Simulation summary

ordered CdSe₀.₅S₀.₅ (space group P3m1)
functional: r²SCAN + SOC
valence split off energy: 0.25 eV
valence spin splitting: 0.00 meV
conduction spin splitting: 0.00 meV

TiFeRuGe (space group F4̄3m)
functional: r²SCAN + SOC
valence split off energy: 0.011 eV
valence spin splitting: 0.00 meV
conduction spin splitting: 0.00 meV

LuScS₂Br₂ (space group Pmm2)
functional: r²SCAN + SOC
valence split off energy: 0.23 eV
valence spin splitting: 0.00 meV
conduction spin splitting: 8 meV
conduction spin splitting coefficient α: 0.05 eV Å

CaLa₂Te₄ (space group P2/m)
functional: r²SCAN + SOC
valence split off energy: 0.75 eV
valence spin splitting: 0.00 meV
valence spin splitting coefficient α: 0.00 eV Å
conduction spin splitting: 0.00 meV
conduction spin splitting coefficient α: 0.00 eV Å

NaZn₂AlTe₄ (space group I4̄2m)
functional: r²SCAN + SOC
valence split off energy: 0.82 eV
valence spin splitting: 0.00 meV
valence spin splitting coefficient α: 0.14 eV Å
conduction spin splitting: 0.00 meV
conduction spin splitting coefficient α: 0.07 eV Å

Ag₂In₂Te₃Se (space group C2)
functional: r²SCAN + SOC
valence split off energy: 0.54 eV
valence spin splitting: 6 meV
valence spin splitting coefficient α: 0.52 eV Å
conduction spin splitting: 7 meV
conduction spin splitting coefficient α: 0.69 eV Å

cubic potassium antimonide (space group Fm3̄m)
functional: r²SCAN + SOC
valence split off energy: 0.44 eV
valence spin splitting: 0.00 meV
valence spin splitting coefficient α: 0.00 eV Å
conduction spin splitting: 0.00 meV
conduction spin splitting coefficient α: 0.00 eV Å

LiSrRhH₆ (space group F4̄3m)
functional: r²SCAN + SOC
valence split off energy: 0.19 eV
valence spin splitting: 37 meV
conduction spin splitting: 0.00 meV